We ran r2SCAN on HfNb2C2 [Immm] and found that its volume of the conventional unit cell is 138.9 Å³ and its number of formula units Z is 2. When Ti2TaNbSe8 [C2/m] is calculated with PBEsol, the volume of the conventional unit cell is 517.7 Å³ and the number of atoms in the cell is 24.